K3GdF6 (space group P2_1/c) was studied in PBE+D3, where its cell volume V equals 383.8 Å³ and its number of atoms in the cell equals 20.
Within r2SCAN, BaHo2NiO5 (space group Immm) is found to have a unit-cell volume of 241.9 Å³ and a number of formula units Z of 2.
BaBeTe2 (space group I-42d) was studied in r2SCAN, where its unit-cell volume equals 503.8 Å³ and its number of formula units Z equals 4.
Y2Sc2In2O (space group I4/mmm) was studied in SevenNet-0 (machine-learned potential) (remark: doubtful: it relaxed to a cell whose proportions differ from the given one's by over 8%), where its volume of the conventional unit cell (14 atoms) equals 320.7 Å³.
Within r2SCAN+rVV10, Cd2Be3Se4S (space group Cmc21) is found to have a unit cell volume (40 atoms) of 814.0 Å³.
SrGa2O4 (strontium gallate) (space group Fd-3m) was studied in PBEsol, where its volume of the unit cell equals 702.9 Å³ and its number of atoms in the cell equals 56.
Within r2SCAN, Sr3Hf2Se7 (space group I4/mmm) is found to have a cell volume V (Z = 2) of 686.8 Å³.
Within r2SCAN, GaAl4P2As3 (space group R3m) is found to have a unit cell volume (hexagonal axes, 30 atoms) of 656.6 Å³.
Within MS0, Ag2Au2Sn (space group P3m1) is found to have a unit cell volume (Z = 1) of 100.4 Å³.
Within PBEsol, TaW2Ge (space group Ama2) is found to have a unit-cell volume of 249.6 Å³ and a number of atoms in the cell of 16.
Within r2SCANh, RbHf6(CN2)2F21 (space group C2/m) is found to have a cell volume of 2142 Å³ and a number of atoms in the cell of 136.
Within r2SCAN+rVV10, CdGe2Br6 (space group C2/m) is found to have a unit cell volume (18 atoms) of 522.0 Å³.
Within PBE, Hf3Cr2Ga6 (space group Pmmn) is found to have a conventional cell volume of 359.0 Å³ and a number of atoms in the cell of 22.
Ag2O (space group Pnma) was studied in PBEsol, where its unit cell volume (Z = 4) equals 165.8 Å³.
Within r2SCAN, KVO3 (potassium metavanadate) (space group Pbcm) is found to have a cell volume (Z = 4) of 313.4 Å³.
Within r2SCAN, RuRh3 (space group Pm-3m) is found to have a unit cell volume of 54.60 Å³ and a number of formula units Z of 1.